{"compound": "LiSrP", "space_group": "P63/mmc", "method": "diffusion Monte Carlo on cohesion (with LDA's fixed nodes)", "DMC cohesive energy [eV/atom]": 3.37}
{"compound": "Pd₃Ba₃Ge", "space_group": "Cmcm", "method": "r²SCAN", "Pd–Ge nearest-neighbor distance [Å]": 2.62, "smallest palladium–palladium separation d_min [Å]": 2.81, "Ba–Pd nearest-neighbor distance [Å]": 3.14}
{"compound": "Zn₃Al/amorphous Al₂O₃", "method": "r2SCAN with HSE06 band edges", "remark": "a learned potential made the glass; doubtful", "hole Schottky barrier [eV]": 4.64}
{"compound": "C₁₆H₁₃Br₄N", "space_group": "P-1", "method": "r2SCAN+rVV10", "mean C Bader volume [Å^3]": 9.4, "mean H Bader volume [Å^3]": 6.9, "mean N Bader volume [Å^3]": 10.6, "mean Br Bader volume [Å^3]": 35.5}
{"compound": "ZnMgSSe", "space_group": "Pm", "method": "GGA-PBEsol", "ε_s": 8.3}
{"compound": "Ga₄MgO₇", "space_group": "C2/c", "system": "Si(Ga) defect, at (0.15, 0.08, 0.83), Wyckoff 8f", "method": "r2SCAN with HSE06 band edges", "charge-state transition level (+/0) referenced to the VBM [eV]": 4.47, "donor ionization energy (+/0) [eV]": 0.04}
{"compound": "MgSO4·H2O", "space_group": "C2/c", "system": "Cu on Mg's site", "method": "r2SCAN with HSE06 band edges", "zero-phonon line (ZPL) for hole capture at q = -1 [eV]": 4.36, "Franck-Condon shift d_FC for capture of a hole by a center of charge -1 [eV]": 1.18, "mean energy of the phonons coupled to hole capture by a centre of charge -1 [meV]": 97, "lower limit of the Huang-Rhys parameter for hole capture at q = -1": 12.1, "classical nonradiative hole-trapping barrier (defect charge -1 before capture) [eV]": 2.16, "vertical emission energy for radiative hole capture by the -1 state [eV]": 3.19}
{"compound": "GaLiSiO₄", "space_group": "Pna2₁", "method": "r²SCAN", "largest thickness-shear coupling k² [%]": 6.4, "largest thin-film piezoelectric coefficient e_31,f [C m⁻²]": 0.41, "largest energy harvesting figure of merit e_31,f²/ε [GPa]": 3.5}